Calculated properties

WReB4 [P-6m2] | Meep, on r²SCAN | dense-line contrast of the mask 96.0 % | mask-induced best-focus difference between two pitches 5.5 nm